DFT results

## tetragonal Cu2Y2O2TeSe (space group No. 99), holes
HSE06 + SOC results
Seebeck coefficient at 600 K (doping 1e+18 per cm³): 656 μV/K
Seebeck coefficient at 600 K (doping 1e+19 per cm³): 461 μV/K
Seebeck coefficient at 600 K (doping 1e+20 per cm³): 285 μV/K
Seebeck coefficient at 600 K (doping 1e+21 per cm³): 135 μV/K

## calcite (calcium carbonate)
HSEsol, Reuss's bound, as under hydrostatic pressure results
bulk modulus: 80 GPa
experiment: bulk modulus = 73 GPa (calcite, equation of state)

## hexagonal AlSc4GeN2 (space group No. 187)
DFT (r2SCAN) results
reflectance (450 nm): 49 %
reflectance (550 nm): 47 %
reflectance (633 nm): 50 %
reflectance (650 nm): 52 %

## Ru on AlAs(001)
DFT (r2SCAN) results
interface energy: 1.34 J/m²

## hexagonal Sc2PBi (space group No. 194), +1.5% biaxial strain in the (11-20) plane
DFT (r2SCAN) results
strain normal to the (11-20) plane: -1.683 %

## orthorhombic GaMg2Ca3 (space group No. 65)
DFT (r2SCAN) results
remark: metallic, and in good metals electrons carry most of the heat
bulk over shear modulus: 1.72
longitudinal sound speed: 4.84 km/s
transverse sound speed: 2.77 km/s
mean sound speed: 3.08 km/s
Debye temperature: 300 K
minimum lattice thermal conductivity: 0.62 W/(m K)

## tetragonal Rh4CaAs2 (space group No. 136)
DFT (r2SCAN) results
calculated band gap: 0.00 eV

## orthorhombic TiZrMgO5 (space group No. 36), at 2 GPa
DFT (PBEsol) results
static permittivity: 20.3

## Ba(SCN)Cl (space group P21/m), holes
HSE06 + SOC results
highest power factor over relaxation time (300 K): 12 ×10¹⁰ W/(m K² s)
highest power factor over relaxation time (600 K): 27 ×10¹⁰ W/(m K² s)
highest power factor over relaxation time (900 K): 32 ×10¹⁰ W/(m K² s)

## monoclinic Cd5CaCl12 (space group No. 12)
r2SCAN+rVV10 results
energy above hull: 11 meV/atom
cohesive energy: 3.02 eV/atom
density: 3.78 g/cm³

## triclinic CuS6Br2 (space group No. 2)
r2SCAN+rVV10 results
mean electron mass: 11.00 m_e

## CrB-type YGe
hybrid DFT (HSE06) results
remark: doubtful: it includes the strain energy of another functional's geometry
energy of formation: -1.00 eV/atom

## monoclinic MnFeO3 (space group No. 11), at 8 GPa
DFT-LDA results
net moment: 1.40 μB/atom

## Li2MnGeSe4 (space group Pmn21)
DFT (r2SCAN) results
mean electron mass: 1.10 m_e

## monoclinic HgIn4Se3 (space group No. 13)
PET-MAD-S 1.6 (machine-learned potential) results
bulk modulus: 41 GPa

## Ba2Mg3CdGe4 (space group C222)
PET-OMat-S (machine-learned potential) results
volume: 25.3 Å³/atom